Computed values

Within r²SCAN, TiCrPd6 in P4/mmm, tetragonal is found to have a bulk elastic modulus of 175 GPa. Within r²SCAN+rVV10, Ca2CoSi in Fmm2, orthorhombic is found to have an avg. Bader vol. (Ca) of 25.1 Å3, an avg. Bader vol. (Co) of 27.6 Å3 and an avg. Bader vol. (Si) of 25.2 Å3. HfTi2AuN in P4/mmm, tetragonal was studied in r²SCAN, where its absolute local spin moment on Ti including SOC equals 0.39 μ_B. Within r²SCAN+rVV10, Pm-3n Nb3Sn(110) on C2/c Ta2O5(100) is found to have a shortest nearest-neighbor distance across the interface of 2.12 angstrom and a dipole potential step across the interface of -0.73 eV. CsAl(PO4)F in P213, cubic was studied in HSEsol, where its calculated Eg equals 6.73 eV. Within mBEEF, MgCd2Sn2Te5 in R-3m is found to have a volume of 29.1 Å³/atom. Within HSE, orthorhombic NdFeO3 (remark: 4f levels left out) is found to have a calculated minimum direct band gap of 3.63 eV and a calculated Eg (with SOC) of 3.62 eV. Experimentally, it has an optical gap of 2.06 eV (orthorhombic). Na3GaH6 in Cmc21 was studied in r²SCAN, where its energy separation between the two highest valence bands equals 0.50 eV. VP4 in C2/c (-2.4% biaxial strain in the (100) plane, other dimensions held) was studied in PBEsol+DMFT, where its largest screened d-shell local moment in the paramagnetic phase equals 0.453 μ_B, its maximum short-time (τ = 0) d-shell moment equals 1.910 μ_B and its quasi-particle mass in units of the bare band mass equals 1.453. Within HSE06+BSE, La2FeAlO6 in P4/mmm, tetragonal (remark: doubtful) is found to have a binding energy of the lowest zero-momentum exciton of 0.548 eV and an index of refraction at 589 nm (excitons included) of 2.161. Within r²SCAN+rVV10 shifted to the HSE06 gap, SrLaCuSe3 in Pnma is found to have a long-wavelength limit of the optical refractive index n∞ of 2.58, an electronic dielectric constant of 6.65, a refractive index at a wavelength of 589 nm of 2.84, a Δn (long-wavelength limit) of 0.071, a double refraction for 589 nm light of 0.028 and an optical absorption edge at 1 μm⁻¹ (direct transitions only) of 2.36 eV. NaTlCdCl6 in P-31c was studied in r²SCAN+rVV10, where its electric field gradient (EFG) Vzz at cadmium nuclei equals 0.79 ×10²¹ V/m², its ηQ(Cd) equals 0.00, its electric field gradient (EFG) Vzz at chlorine nuclei equals -11.8 ×10²¹ V/m², its ηQ(Cl) equals 0.85, its magnitude of e²qQ/h at the Cl site equals 23.4 MHz and its highest Cl NQR frequency equals 13.0 MHz. Sc2GeAt2 in R-3m was studied in r²SCAN+rVV10, where its shear modulus equals 18.3 GPa, its elastic modulus (E) equals 46.0 GPa, its lateral contraction ratio ν equals 0.26, its calculated density equals 6.52 g cm⁻³, its hydrostatic bulk modulus equals 28.7 GPa and its elastic anisotropy (universal index) equals 2.5. Within r²SCAN, Mg6In2N in Fm-3m, cubic (remark: without LO-TO splitting) is found to have a highest phonon wavenumber at q = 0 (without LO–TO splitting) of 442 1/cm. LaYNi2 in Pmc21, orthorhombic was studied in r²SCAN, where its shear modulus equals 18.6 GPa, its elastic modulus (E) equals 51.2 GPa, its lateral contraction ratio ν equals 0.38, its calculated density equals 6.75 g cm⁻³, its hydrostatic bulk modulus equals 69.0 GPa and its elastic anisotropy (universal index) equals 0.61. C12H24N2O2 in P21/c, monoclinic was studied in r²SCAN+rVV10, where its energy above hull (E_hull) equals 113 meV per atom, its atomisation energy per atom equals 4.33 eV per atom and its calculated density equals 1.29 g cm⁻³. Sr2Cu2CoAlO7 in Ima2 was studied in r²SCAN+U, where its average electron effective mass equals 4.10 m₀. Within r²SCAN+D3(BJ), In3Ga3SSe5 in Cm, monoclinic (+1.5% isotropic strain within the (001) plane) is found to have a volume of 27.3 Å³/atom. ZrTi5Nb2 in Fmm2, orthorhombic was studied in r²SCAN, where its Zr 4d orbital occupancy per atom equals 3.3, its Zr 4d-band center vs. EF (occupied states) equals -1.53 eV, its Ti 3d orbital occupancy per atom equals 2.9, its Ti 3d-band center vs. EF (occupied states) equals -1.17 eV, its Nb 4d orbital occupancy per atom equals 4.5 and its Nb 4d-band center vs. EF (occupied states) equals -1.53 eV. Aurivillius-phase Bi2NbO5F in Pca21, orthorhombic was studied in r²SCAN, where its wavenumber ν̃ of the most intense IR line equals 127 1/cm, its integrated IR intensity (strongest peak) equals 1998 km/mol, its total infrared absorption intensity equals 13233 km/mol and its maximum polar-mode LO frequency ωLO equals 900 1/cm. Within r²SCAN+rVV10, non-crystalline Si0.71P0.18Ge0.11O2.09 (remark: a learned potential made the glass) is found to have an amorphous limit of thermal conductivity (Cahill–Pohl) at 300 K of 0.94 W/mK, a high-temperature k_min from the Cahill model of 1.0 W/mK, a longitudinal sound velocity vl of 5.10 km s⁻¹ and a transverse elastic wave velocity of 3.14 km s⁻¹. A neutral Au-on-Zr antisite in Heusler ZrAu2In in Fm-3m (32-atom cell) was studied in r²SCAN+SOC, where its density of states within about 0.4 eV of the Fermi energy equals 0.358 states/eV per atom. Sr2CaIn2As4 in C2/m, monoclinic was studied in r²SCAN with spin–orbit coupling (remark: The undoped crystal's own electrons and holes change the coefficient by 10 μV/K or more up to 10¹⁸ per cm³ at 600 K and up to 10¹⁹ at 900 K, and the second set's often at heavier doping and lower temperature too. Those values, of which some even have their sign reversed, hang on the gap, and on giving electrons and holes the same relaxation time. r2SCAN usually makes a gap too narrow. HSE06 gives these bands a gap of 0.73 eV), where its undoped electrical conductivity normalised by relaxation time τ (third principal axis, 300 K) equals 0.00011 ×10¹⁸ per Ω m s, its undoped electrical conductivity normalised by relaxation time τ (third principal axis, 600 K) equals 0.024 ×10¹⁸ per Ω m s and its undoped electrical conductivity normalised by relaxation time τ (third principal axis, 900 K) equals 0.18 ×10¹⁸ per Ω m s. Within r²SCAN, Pd3AuGa4 in R3, rhombohedral is found to have a volume of 15.2 Å³/atom.